{"formula": "RhPt₃Al₄", "sg": "R3", "xc": "DFT (r2SCAN)", "ρλ figure of merit along the worst transport axis [×10⁻¹⁶ Ω m²]": 14.0}
{"formula": "Sr₂CaRh₄Sb₃", "sg": "P-4m2", "xc": "DFT (r2SCAN)", "ρλ figure of merit along the worst transport axis [×10⁻¹⁶ Ω m²]": 27.6}
{"formula": "Ba2Au5Ga3", "sg": "Ibam", "xc": "DFT (r2SCAN)", "ρλ figure of merit along the worst transport axis [×10⁻¹⁶ Ω m²]": 29.2}
{"formula": "Ca2RuIr3Ge4", "sg": "P-4m2", "xc": "DFT (r2SCAN)", "ρλ figure of merit along the worst transport axis [×10⁻¹⁶ Ω m²]": 32.7}
{"formula": "La₅CoSi₂", "sg": "Pbam", "xc": "DFT (r2SCAN)", "ρλ figure of merit along the worst transport axis [×10⁻¹⁶ Ω m²]": 38.0}
{"formula": "Sc₅Sn₃Se", "sg": "P6₃/mcm", "xc": "DFT (r2SCAN)", "ρλ figure of merit along the worst transport axis [×10⁻¹⁶ Ω m²]": 41.1}
{"formula": "La₂YPdPt₂Sn₃", "sg": "Amm2", "xc": "DFT (r2SCAN)", "ρλ figure of merit along the worst transport axis [×10⁻¹⁶ Ω m²]": 50.5}
{"formula": "Ta₄Ga₂C", "sg": "Pbam", "xc": "DFT (r2SCAN)", "ρλ figure of merit along the worst transport axis [×10⁻¹⁶ Ω m²]": 51.3}